| crystal | space group | method | result |
|---|---|---|---|
| tetragonal VZn2In | P4/mmm | r²SCAN | unscreened Drude ħω_p 3.09 eV; minimum unscreened plasma energy over polarizations 2.84 eV; lowest plasmon excitation energy 13.48 eV; solar absorptance at zero transmittance 47 %; visible light transmittance of a 10 nm film 20 %; bandwidth of hyperbolic dispersion 0.00 eV |
| BiAlTaO6 | P312 | r²SCAN | unscreened Drude ħω_p 2.55 eV; minimum unscreened plasma energy over polarizations 2.39 eV; lowest plasmon excitation energy 1.02 eV; threshold photon energy ħω_ib for interband absorption 1.07 eV; transparency window width above the plasmon energy 0.05 eV; solar absorptance at zero transmittance 77 % |